Simulation summary

Within r2SCAN+rVV10, the (100) facet of ordered Mg₀.₅Cd₀.₅Te₀.₇₅Se₀.₂₅ (C2, No. 5) (outermost layer Mg (out of MgCd), subsurface TeSe, MgCd and 2 Te, from the bulk band edges) is found to have a surface EA of 4.94 eV.
Within r2SCAN, the (101̄0) facet of As2 Mg2 Zn1 (P3m1, No. 156) (outermost layer half a layer of Mg, subsurface ZnAs, from the bulk band edges) is found to have a surface EA of 3.17 eV.
The (100) facet of Ag1 As1 Li2 S4 (I4̄2m, No. 121) (t_film = 13.9 Å) was studied in HSE06, where its surface EA equals 4.44 eV.
Within HSE06, the (001) surface of Zn(NO3)2·2H2O (P21/c) (ending in 2 O over N, from the bulk band edges) is found to have a surface EA of 4.32 eV.